formula & space group & method & result \\
\hline
ordered Sn$_{0.125}$Ge$_{0.875}$ & No. 156 & r2SCAN & conventional cell volume (8 atoms) 194.5 Å³; volume per atom 24.31 Å³ \\
B2 NiMn & Pm-3m & PET-OMat-S (machine-learned potential) & conventional cell volume 24.71 Å³; number of atoms in the cell 2 \\
Tl3UCl7 & P1 & r²SCAN+U & conventional cell volume (11 atoms) 355.4 Å³ \\
pyrochlore Pb2Ta2O7 & Fd-3m & r²SCAN+rVV10 & conventional cell volume 1224 Å³; number of atoms in the cell 88 \\
ZnAl2S4 & P-3m1 & rev-vdW-DF2 & conventional cell volume 282.0 Å³; number of atoms in the cell 14; volume per atom 20.15 Å³ \\
TiSi$_2$O$_6$ & No. 5 & PET-MAD-S 1.6 (machine-learned potential) & conventional cell volume 260.2 Å³; number of formula units Z 2 \\
Zn$_8$Si & No. 139 & PBEsol & conventional cell volume 258.4 Å³; number of atoms in the cell 18 \\
Ag$_2$ClBr & No. 42 & r2SCAN & conventional cell volume 1005 Å³; number of formula units Z 8; volume per atom 31.41 Å³ \\
LuMg$_2$S$_3$ & No. 12 & r2SCAN & conventional cell volume 438.7 Å³; number of atoms in the cell 24 \\
Zr12Tl3Sn & Im-3m & r2SCAN & conventional cell volume 714.2 Å³; number of atoms in the cell 32; volume per atom 22.32 Å³ \\
Mg$_2$Y$_3$Al & No. 164 & WC & conventional cell volume (Z = 1) 150.0 Å³ \\
MgAgInSn & No. 8 & MACE-MPA-0 (machine-learned potential) & conventional cell volume 199.8 Å³; number of atoms in the cell 8 \\